Computed values

crystal & symmetry & method & remark & result \\
\hline
Ti3WO8 & C2/m & r2SCAN+rVV10 & - & unit cell volume (Z = 4) 505.0 Å³ \\
Ca2Pd3 & #71 & r2SCAN meta-GGA & - & unit cell volume (10 atoms) 209.4 Å³ \\
AtBr3 & Cmc21 & rVV10 & - & unit cell volume (16 atoms) 566.7 Å³; volume per atom 35.42 Å³ \\
LiCu12Al16 & #217 & r2SCAN meta-GGA & - & unit cell volume 790.5 Å³; number of formula units Z 2 \\
C10H11N3O5 & P-1 & r2SCAN+rVV10 & - & unit cell volume (Z = 2) 522.6 Å³; volume per atom 9.010 Å³ \\
MgCd3O4 & #115 & r2SCAN meta-GGA & - & unit cell volume (8 atoms) 121.5 Å³; volume per atom 15.19 Å³ \\
Sr3HfTi2Pt6 & #65 & PET-OMat-S (machine-learned potential) & - & unit cell volume (Z = 2) 498.2 Å³; volume per atom 20.76 Å³ \\
Pt4Cu3Ga & I4/mmm & r2SCAN meta-GGA & - & unit cell volume (Z = 2) 218.7 Å³; volume per atom 13.67 Å³ \\
CaLu2ZrS6 & #12 & r2SCAN+rVV10 & - & unit cell volume 487.0 Å³; number of atoms in the cell 20 \\
Nb2WVO8 & #12 & MACE-MPA-0 (machine-learned potential) & not the ground state; doubtful: it relaxed to a cell whose proportions differ from the given one's by over 8% & unit cell volume (24 atoms) 290.7 Å³ \\
TmMnB2 & Pnma & GGA-PBE & - & unit cell volume (16 atoms) 198.4 Å³ \\
Ba2YInTe5 & Cmc21 & HSE06 hybrid DFT & - & unit cell volume (Z = 4) 1329 Å³ \\
BaCaAs2 & #187 & optB88-vdW & - & unit cell volume (4 atoms) 126.6 Å³ \\
face-centered cubic gold & - & DFT-LDA & - & unit cell volume 66.17 Å³; number of atoms in the cell 4 \\
La3O & #182 & GGA-PBEsol & - & unit cell volume (8 atoms) 210.1 Å³ \\
Ba2Mg3HfZrCo2 & #6 & PET-OMat-S (machine-learned potential) & - & unit cell volume (Z = 1) 227.4 Å³; volume per atom 25.27 Å³ \\
Ni2GaAl2 & #156 & r2SCAN meta-GGA & - & unit cell volume 67.35 Å³; number of atoms in the cell 5 \\
Al2B3P4Sb & #160 & r2SCAN+SOC & - & unit cell volume (hexagonal axes, 30 atoms) 493.6 Å³; volume per atom 16.45 Å³ \\
Ga5N3P2 & #160 & HSE06 hybrid DFT & - & unit cell volume (hexagonal axes, Z = 3) 439.7 Å³ \\
Y3Mn4Ge4 & Immm & r2SCAN meta-GGA & - & unit cell volume 422.5 Å³; number of atoms in the cell 22 \\
MgCdHgS3 & P3m1 & PBE+D3(BJ) & - & unit cell volume (Z = 1) 146.4 Å³ \\
Pd2PtIn & #139 & r2SCAN meta-GGA & - & unit cell volume (Z = 4) 257.0 Å³ \\
Sc2Mo & I4/mmm & r2SCAN meta-GGA & - & unit cell volume (6 atoms) 125.5 Å³; volume per atom 20.91 Å³ \\
CsInTe & #63 & MS0 & - & unit cell volume (12 atoms) 520.5 Å³ \\
NaYP2S6 & #2 & r2SCAN meta-GGA & - & unit cell volume 454.4 Å³; number of atoms in the cell 20; volume per atom 22.72 Å³ \\
KCuPuS3 & #63 & r2SCAN meta-GGA & - & unit cell volume (24 atoms) 570.7 Å³ \\
MgHg3O4 & P-4m2 & PET-OMAD-S (machine-learned potential) & - & unit cell volume 126.8 Å³; number of atoms in the cell 8 \\
rhodochrosite (manganese carbonate) & - & GGA-PBE & - & unit cell volume (hexagonal axes) 315.5 Å³; number of atoms in the cell 30 \\
modified pyrochlore RbNiCrF6 & #74 & r2SCAN+U+rVV10 & - & unit cell volume 524.9 Å³; number of atoms in the cell 36 \\
Th8CdCu3 & #89 & r2SCAN meta-GGA & - & unit cell volume (Z = 1) 317.8 Å³ \\
vanadium(III) chloride & #148 & rVV10 & not the ground state & unit cell volume (hexagonal axes) 537.4 Å³; number of atoms in the cell 24 \\
Li4SrSe2I2 & #123 & GGA-PBEsol & - & unit cell volume (9 atoms) 246.7 Å³ \\